{"compound": "Ti3ON", "space_group": "R3c", "method": "r2SCAN meta-GGA", "density of states at the Fermi level [per eV per atom]": 0.58}